Crystal, Symmetry, Functional, Remark, Result
Zr2Co3NiSi4, P-4m2, r2SCAN, doubtful, cell volume 134.2 Å³; number of formula units Z 1
Sn3Si, P3m1, PBE+D3, -, unit cell volume 128.3 Å³; number of formula units Z 1; volume per atom 32.08 Å³
CaCoCrWSe6, "P1, No. 1", r2SCAN, -, volume of the conventional unit cell (70 atoms) 1551 Å³
HfCo2PdSi4, Pm, PBE, -, conventional cell volume (8 atoms) 111.3 Å³